NbAsO5 (P4/n) by r²SCAN → unit cell volume 176.2 Å³, number of formula units Z 2
TiCoIr2 (P4/mmm) by r²SCAN → conventional cell volume 54.12 Å³, number of atoms in the cell 4
BaFeO4 (Pnma) by r²SCANh → conventional cell volume (24 atoms) 362.6 Å³
MnFeGa2 (P4/mmm) by GGA-PBEsol → cell volume 49.91 Å³, number of formula units Z 1, volume per atom 12.48 Å³
Mo3PdPtN (P2_13) by r²SCAN → unit cell volume (Z = 4) 319.7 Å³
Na2Ti3O7 (P21/m) by MS2 → conventional cell volume (Z = 2) 289.2 Å³
Ge3Si5 (Pm) by GGA-PBE → conventional cell volume 346.4 Å³, number of formula units Z 2
SrNi2Al (R-3m) by DFT-LDA → volume of the unit cell (hexagonal axes) 223.0 Å³, number of atoms in the cell 12
ScAl2P3 (P-6m2) by MACE-MPA-0 (machine-learned potential) → unit cell volume 101.5 Å³, number of formula units Z 1
Mg2Sc2Ti2O9 (P-3c1) by HSE → unit cell volume (Z = 2) 323.1 Å³
Ba2PbMnO6 (Fm-3m) by r²SCAN+U → cell volume V (Z = 4) 547.6 Å³
Cu9SnRh2 (Immm) by r²SCAN → unit-cell volume 305.2 Å³, number of formula units Z 2
La2Sc2HfZrPt4 (C222) by r²SCAN → cell volume V 460.5 Å³, number of atoms in the cell 20
PtWSe4 (P2/m) by rev-vdW-DF2 → cell volume V 129.4 Å³, number of formula units Z 1
HfIrIn (P-62m) by r²SCAN → unit cell volume (Z = 3) 166.2 Å³, volume per atom 18.47 Å³
Rh5Ge3 (Pbam) by r²SCAN → unit cell volume 226.9 Å³, number of atoms in the cell 16, volume per atom 14.18 Å³
YScO3 (P6_3/mmc) by PET-MAD-S 1.6 (machine-learned potential) → cell volume 135.0 Å³, number of formula units Z 2
LaPdAg2 (R3m) by GGA-PBEsol → cell volume (hexagonal axes, 12 atoms) 259.2 Å³
Tm3Cu4Si4 (Immm) by r²SCAN → unit cell volume 367.0 Å³, number of formula units Z 2
Rb2MnSnS4 (I-42m) by MACE-MPA-0 (machine-learned potential) → cell volume V 448.3 Å³, number of atoms in the cell 16
MoIr (Pnma) by GGA-PBEsol → unit cell volume 233.0 Å³, number of atoms in the cell 16
LaScIn4 (P6/mmm) by GGA-PBEsol → cell volume 148.3 Å³, number of atoms in the cell 6
BaFeTe3 (P42/m) by r²SCAN → volume of the unit cell (Z = 2) 342.6 Å³
TiTa2W4 (C2/m) by EAM (force field) → unit cell volume 231.9 Å³, number of atoms in the cell 14, volume per atom 16.56 Å³